DFT results

[DFT-LDA] Sc₅S₂ [C2/c, no. 15]: unit-cell volume = 523.3 Å³, number of formula units Z = 4, volume per atom = 18.69 Å³
[HISS] SnAu₄GeSb₂ [Imma, no. 74]: volume of the unit cell = 702.8 Å³, number of formula units Z = 4
[r2SCAN+rVV10] SiF [P3̄m1, no. 164]: volume of the conventional unit cell (Z = 2) = 72.44 Å³
[EAM (force field)] Pt₄W [I4/m, no. 87]: unit-cell volume (Z = 2) = 156.6 Å³
[r2SCAN meta-GGA] Ag2Al3 [R-3m]: volume of the conventional unit cell (hexagonal axes) = 245.5 Å³, number of atoms in the cell = 15
[DFT (PBEsol)] Al₂Ti₅C₃ [R3̄m, no. 166]: volume of the conventional unit cell (hexagonal axes) = 387.3 Å³, number of atoms in the cell = 30
[DFT (PBEsol)] CrTa₂B₆ [P6/mmm, no. 191]: conventional cell volume = 77.40 Å³, number of atoms in the cell = 9
[DFT (PBEsol)] AlScBaB₂O₇ [R3, no. 146]: conventional cell volume (hexagonal axes, Z = 3) = 576.2 Å³
[r2SCAN meta-GGA] Au₄Pd₅W [P4/mmm, no. 123]: unit cell volume (10 atoms) = 159.3 Å³
[AM05] Al₄GaN₂P₃ [I4̄m2, no. 119]: unit cell volume (Z = 2) = 313.7 Å³
[HSE06 hybrid DFT] cooperite (PtS): volume of the conventional unit cell = 74.40 Å³, number of atoms in the cell = 4, volume per atom = 18.60 Å³
[DFT (PBE)] Dy2V5Rh3 [Ibam]: cell volume V (Z = 4) = 710.4 Å³
[PET-OMAD-S+D3(BJ) (machine-learned potential)] BiCs₃ [Fm3̄m, no. 225]: conventional cell volume (16 atoms) = 698.2 Å³
[r2SCAN+rVV10] NaH [Fm3̄m, no. 225]: cell volume = 109.1 Å³, number of formula units Z = 4
[r2SCAN meta-GGA] NaLi2Nb3N6 [C2/m]: unit-cell volume = 264.2 Å³, number of atoms in the cell = 24, volume per atom = 11.01 Å³
[r2SCAN+D3] BiTeCl [P6₃mc, no. 186]: unit cell volume = 198.8 Å³, number of formula units Z = 2
[DFT (PBE)] InPd₂Au [P3̄m1, no. 164]: unit cell volume (Z = 1) = 70.64 Å³
[DFT (PBEsol)] LaInSeTe [R3m]: conventional cell volume (hexagonal axes, Z = 3) = 392.7 Å³
[rev-vdW-DF2] Cd₂Mg₃Sr [P6/mmm, no. 191]: unit cell volume = 155.3 Å³, number of atoms in the cell = 6
[GAM] IrNbTa₂ [Ama2, no. 40]: unit cell volume (Z = 4) = 273.9 Å³, volume per atom = 17.12 Å³
[DFT (PBEsol)] GeSiO₄ [P2₁/c, no. 14]: unit cell volume = 102.9 Å³, number of atoms in the cell = 12
[DFT (PBE)] Ni7Zn6Ge2 [Fd-3m]: unit-cell volume = 1524 Å³, number of atoms in the cell = 120, volume per atom = 12.70 Å³
[DFT (PBEsol)] δ-CuTi [P4/mmm, no. 123]: unit cell volume (Z = 1) = 27.38 Å³
[DFT (PBEsol)] Fe5Co4Ni [P4/mmm]: unit cell volume = 110.0 Å³, number of atoms in the cell = 10, volume per atom = 11.00 Å³